Calculated properties

## YSn (Cmcm)
r²SCAN results
plasma frequency: 3.26 eV
rms Fermi velocity: 4.88 ×10⁵ m/s
resistivity times mean free path: 23.8 ×10⁻¹⁶ Ω m²
lowest plasma frequency: 2.47 eV
highest plasma frequency: 4.12 eV
resistivity times mean free path along best axis: 16.6 ×10⁻¹⁶ Ω m²

## monoclinic Al4Y5 (C2/m)
r²SCAN results
plasma frequency: 2.12 eV
rms Fermi velocity: 3.00 ×10⁵ m/s
resistivity times mean free path: 35.4 ×10⁻¹⁶ Ω m²
lowest plasma frequency: 1.91 eV
highest plasma frequency: 2.46 eV
resistivity times mean free path along best axis: 27.9 ×10⁻¹⁶ Ω m²

## tetragonal AuMg3Zn2 (P4/mmm)
r²SCAN results
plasma frequency: 7.85 eV
rms Fermi velocity: 12.1 ×10⁵ m/s
resistivity times mean free path: 10.1 ×10⁻¹⁶ Ω m²
lowest plasma frequency: 7.42 eV
highest plasma frequency: 8.06 eV
resistivity times mean free path along best axis: 9.63 ×10⁻¹⁶ Ω m²

## tetragonal FeGe2IrLa (I-4m2)
r²SCAN results
plasma frequency: 1.79 eV
rms Fermi velocity: 2.34 ×10⁵ m/s
resistivity times mean free path: 38.3 ×10⁻¹⁶ Ω m²
lowest plasma frequency: 1.63 eV
highest plasma frequency: 2.06 eV
resistivity times mean free path along best axis: 28.6 ×10⁻¹⁶ Ω m²

## orthorhombic IrMo2Rh5 (Amm2)
r²SCAN results
plasma frequency: 4.83 eV
rms Fermi velocity: 4.01 ×10⁵ m/s
resistivity times mean free path: 9.32 ×10⁻¹⁶ Ω m²
lowest plasma frequency: 4.73 eV
highest plasma frequency: 5.01 eV
resistivity times mean free path along best axis: 8.66 ×10⁻¹⁶ Ω m²

## orthorhombic Ge5Ru3Tb2 (Ibam)
r²SCAN results
plasma frequency: 1.45 eV
rms Fermi velocity: 3.42 ×10⁵ m/s
resistivity times mean free path: 87.0 ×10⁻¹⁶ Ω m²
lowest plasma frequency: 0.81 eV
highest plasma frequency: 1.92 eV
resistivity times mean free path along best axis: 54.2 ×10⁻¹⁶ Ω m²

## cubic CrRh7 (Fm-3m)
r²SCAN results
plasma frequency: 8.06 eV
rms Fermi velocity: 5.74 ×10⁵ m/s
resistivity times mean free path: 4.59 ×10⁻¹⁶ Ω m²
spin polarisation of current: 22 %

## BaRhBiSb (Cmcm)
r2SCAN+rVV10 results
plasma frequency: 3.06 eV
rms Fermi velocity: 4.66 ×10⁵ m/s
resistivity times mean free path: 26.9 ×10⁻¹⁶ Ω m²
lowest plasma frequency: 2.02 eV
highest plasma frequency: 3.86 eV
resistivity times mean free path along best axis: 18.5 ×10⁻¹⁶ Ω m²

## LaGaAl (P-6m2)
r²SCAN results
plasma frequency: 3.81 eV
rms Fermi velocity: 5.19 ×10⁵ m/s
resistivity times mean free path: 18.2 ×10⁻¹⁶ Ω m²
lowest plasma frequency: 3.35 eV
highest plasma frequency: 4.03 eV
resistivity times mean free path along best axis: 16.7 ×10⁻¹⁶ Ω m²

## hexagonal Au2BaIn (P63/mmc)
r²SCAN results
plasma frequency: 5.23 eV
rms Fermi velocity: 7.54 ×10⁵ m/s
resistivity times mean free path: 15.5 ×10⁻¹⁶ Ω m²
lowest plasma frequency: 2.56 eV
highest plasma frequency: 6.14 eV
resistivity times mean free path along best axis: 11.8 ×10⁻¹⁶ Ω m²

## monoclinic Al2BiGa4 (C2/m)
r²SCAN results
plasma frequency: 8.29 eV
rms Fermi velocity: 11.9 ×10⁵ m/s
resistivity times mean free path: 8.95 ×10⁻¹⁶ Ω m²
lowest plasma frequency: 7.21 eV
highest plasma frequency: 9.61 eV
resistivity times mean free path along best axis: 6.82 ×10⁻¹⁶ Ω m²

## orthorhombic AlGa4Mg3 (Pmma)
r²SCAN results
plasma frequency: 7.77 eV
rms Fermi velocity: 10.9 ×10⁵ m/s
resistivity times mean free path: 9.44 ×10⁻¹⁶ Ω m²
lowest plasma frequency: 7.43 eV
highest plasma frequency: 8.18 eV
resistivity times mean free path along best axis: 8.80 ×10⁻¹⁶ Ω m²

## trigonal GaPd2Te3 (P-3m1)
r2SCAN+rVV10 results
plasma frequency: 3.06 eV
rms Fermi velocity: 5.16 ×10⁵ m/s
resistivity times mean free path: 29.7 ×10⁻¹⁶ Ω m²
lowest plasma frequency: 2.81 eV
highest plasma frequency: 3.18 eV
resistivity times mean free path along best axis: 28.6 ×10⁻¹⁶ Ω m²

## Ni5Pt6Ga (Immm)
r²SCAN results
plasma frequency: 5.15 eV
rms Fermi velocity: 3.96 ×10⁵ m/s
resistivity times mean free path: 10.1 ×10⁻¹⁶ Ω m²
lowest plasma frequency: 5.01 eV
highest plasma frequency: 5.22 eV
resistivity times mean free path along best axis: 9.37 ×10⁻¹⁶ Ω m²

## Yb2Co3Ga9 (Cmcm)
r²SCAN results
plasma frequency: 2.59 eV
rms Fermi velocity: 2.48 ×10⁵ m/s
resistivity times mean free path: 19.8 ×10⁻¹⁶ Ω m²
lowest plasma frequency: 1.86 eV
highest plasma frequency: 2.99 eV
resistivity times mean free path along best axis: 15.7 ×10⁻¹⁶ Ω m²

## monoclinic AsTe5Y5 (C2/m)
r2SCAN+rVV10 results
plasma frequency: 3.23 eV
rms Fermi velocity: 6.06 ×10⁵ m/s
resistivity times mean free path: 29.6 ×10⁻¹⁶ Ω m²
lowest plasma frequency: 2.81 eV
highest plasma frequency: 3.61 eV
resistivity times mean free path along best axis: 25.2 ×10⁻¹⁶ Ω m²

## La2Pt4AgGe3 (P-4m2)
r²SCAN results
plasma frequency: 4.19 eV
rms Fermi velocity: 5.66 ×10⁵ m/s
resistivity times mean free path: 16.6 ×10⁻¹⁶ Ω m²
lowest plasma frequency: 3.04 eV
highest plasma frequency: 4.66 eV
resistivity times mean free path along best axis: 13.3 ×10⁻¹⁶ Ω m²

## tetragonal Mg2PdSn (P4/mmm)
r²SCAN results
plasma frequency: 7.25 eV
rms Fermi velocity: 11.1 ×10⁵ m/s
resistivity times mean free path: 11.4 ×10⁻¹⁶ Ω m²
lowest plasma frequency: 6.44 eV
highest plasma frequency: 7.62 eV
resistivity times mean free path along best axis: 10.6 ×10⁻¹⁶ Ω m²

## tetragonal Au4Cu5 (I4/mmm)
r²SCAN results
plasma frequency: 7.13 eV
rms Fermi velocity: 9.80 ×10⁵ m/s
resistivity times mean free path: 10.1 ×10⁻¹⁶ Ω m²
lowest plasma frequency: 6.97 eV
highest plasma frequency: 7.44 eV
resistivity times mean free path along best axis: 9.28 ×10⁻¹⁶ Ω m²

## tetragonal Ba2Cu3O6Sr (P4/mmm)
r2SCAN+U results
plasma frequency: 1.95 eV
rms Fermi velocity: 2.39 ×10⁵ m/s
resistivity times mean free path: 35.6 ×10⁻¹⁶ Ω m²
lowest plasma frequency: 0.11 eV
highest plasma frequency: 2.38 eV
resistivity times mean free path along best axis: 23.8 ×10⁻¹⁶ Ω m²

## monoclinic GaNi2Y2 (C2/c)
r²SCAN results
plasma frequency: 2.87 eV
rms Fermi velocity: 2.79 ×10⁵ m/s
resistivity times mean free path: 18.1 ×10⁻¹⁶ Ω m²
lowest plasma frequency: 2.51 eV
highest plasma frequency: 3.24 eV
resistivity times mean free path along best axis: 15.0 ×10⁻¹⁶ Ω m²

## Ca2Ir2In3Ge (Cm)
r²SCAN results
plasma frequency: 4.19 eV
rms Fermi velocity: 5.62 ×10⁵ m/s
resistivity times mean free path: 16.3 ×10⁻¹⁶ Ω m²
lowest plasma frequency: 2.92 eV
highest plasma frequency: 4.87 eV
resistivity times mean free path along best axis: 12.0 ×10⁻¹⁶ Ω m²

## cubic AuPt4Pu (F-43m)
r²SCAN results
plasma frequency: 3.65 eV
rms Fermi velocity: 3.41 ×10⁵ m/s
resistivity times mean free path: 17.1 ×10⁻¹⁶ Ω m²
spin polarisation of current: -52 %

## tetragonal CuRh3Sn4Sr2 (P-4m2)
r²SCAN results
plasma frequency: 4.25 eV
rms Fermi velocity: 5.31 ×10⁵ m/s
resistivity times mean free path: 15.0 ×10⁻¹⁶ Ω m²
lowest plasma frequency: 2.72 eV
highest plasma frequency: 4.83 eV
resistivity times mean free path along best axis: 11.7 ×10⁻¹⁶ Ω m²